First-principles data

Compound & Space group & Theory & Result \\
\hline
BaBiSe$_3$ & P2$_1$2$_1$2$_1$ & r2SCAN+rVV10 & calculated density 6.40 g/cm3 \\
Mg3WO6 & R3 & r2SCAN+rVV10 & calculated density 5.62 g/cm3; ΔE vs. competing phases 23 meV atom⁻¹; cohesive energy 5.90 eV per atom \\